strained cells' levels (r²SCAN, without spin-orbit coupling) run on MgCd2Te3 (Cc) finished: conduction-band deformation potential = 4.6 eV
strained cells' levels (r²SCAN, without spin-orbit coupling) run on orthorhombic Sc2TeSe2 (Immm) finished: conduction-band deformation potential = 3.9 eV